[DFT-r2SCAN] ordered Ba0.5Ca0.5YO4 in Cm: density ρ = 4.529 g/cc, average distance from each atom to its closest neighbor = 1.957 Å, lattice parameter a = 14.69 Å, length of lattice vector b = 3.784 Å, cell length c = 6.919 Å, β angle of the conventional unit cell = 112.8 °